intermetallic PdCu2Al3 (P4/mmm) by SevenNet-l3i5 (machine-learned potential) -> unit cell volume (6 atoms) 82.26 Å³
Li2Ag4Se3 (P-3m1) by PBE+D3(BJ) -> volume of the unit cell 168.3 Å³, number of atoms in the cell 9, volume per atom 18.70 Å³